{"formula": "Y8P3Te3Se", "sg": "#166", "xc": "r²SCAN+rVV10", "L*": 58, "CIELAB a* (+ red, − green)": 3, "CIELAB b*": -2, "CIELAB chroma": 4}
{"formula": "Ca2PtAl3 intermetallic", "sg": "#166", "xc": "r²SCAN", "L*": 85, "CIELAB a* (+ red, − green)": 1, "CIELAB b*": 5, "CIELAB chroma": 5}
{"formula": "Mg2Pd3Ga2", "sg": "C2/m", "xc": "r²SCAN", "L*": 84, "CIELAB a* (+ red, − green)": 3, "CIELAB b*": 11, "CIELAB chroma": 11}
{"formula": "YMg3Ag4", "sg": "P4/mmm", "xc": "r²SCAN", "L*": 88, "CIELAB a* (+ red, − green)": -1, "CIELAB b*": 7, "CIELAB chroma": 7}